According to r²SCAN+rVV10, the Ti(11$\bar{2}$0)/single-layer GeSe contact (remark: the sheet didn't stay whole) has a unrelaxed work of separation of 6.206 J/m², a work function of the contact of 3.280 eV and a change of vacuum level on adding the sheet of 1.457 eV.
At the r²SCAN+rVV10 level, monolayer GeS on AuIn2(111) shows a unrelaxed work of separation of 0.563 J/m², a spacing of 2.629 Å, a work function of the contact of 4.216 eV and a change of vacuum level on adding the sheet of -0.072 eV.
At the r²SCAN+rVV10 level, the Ga(010)/single-layer MoS$_{2}$ contact shows a unrelaxed work of separation of 0.567 J/m², a spacing of 2.592 Å and a work function of the contact of 4.808 eV.
According to r²SCAN+rVV10, the TaC(100)/single-layer ZrNCl contact has a unrelaxed work of separation of 0.672 J/m², a spacing of 2.905 Å, a work function of the contact of 3.642 eV and a change of vacuum level on adding the sheet of 1.006 eV.